Task: estimate the PET-OMAD-S (machine-learned potential) result for HgCdSe2 (space group Imma).
Answer: conventional cell volume 729.7 Å³ and number of formula units Z 8

Q: What does vdW-DF2 give for Sc2MgO4 (space group Cmce)?
A: The conventional cell volume (Z = 4) is 350.5 Å³ and the volume per atom is 12.52 Å³.